GaC$_3$N$_5$ (P2/m); r²SCAN+rVV10; net magnetic moment 0.00 μB per atom
CoRh$_7$ (Fm$\bar{3}$m); r²SCAN; net magnetic moment 0.51 μB per atom
La$_3$AsPO (P2$_1$/m); r²SCAN+rVV10; net magnetic moment 0.03 μB per atom
Sc$_2$Co$_3$Si (P6$_3$/mmc), (10$\bar{1}$0) face, 4.3 Å film; GGA-PBEsol; net magnetic moment 0.27 μB per atom
Ba$_2$AgO$_3$ (Immm); r²SCANh; net magnetic moment 0.00 μB per atom
Sc$_2$Pd$_3$Al$_9$ (C2/c); r²SCAN; net magnetic moment 0.07 μB per atom
V$_2$Ni$_9$Pd (P4/mmm); r²SCAN; net magnetic moment 0.00 μB per atom
Cs$_2$Ru$_2$OF$_{10}$ (P2/c); r²SCAN; net magnetic moment 0.00 μB per atom
CrWN$_2$ (Amm2); r²SCAN; net magnetic moment 0.00 μB per atom
K$_3$CeSb$_2$S$_8$ (P2$_1$/c); PBEsol+SOC; net magnetic moment 0.07 μB per atom
KGdSSe (R3m); PBEsol+U+SOC; net magnetic moment 1.74 μB per atom
Ta$_2$MnSi$_3$ (P6$_3$/mmc); r²SCAN; net magnetic moment 0.18 μB per atom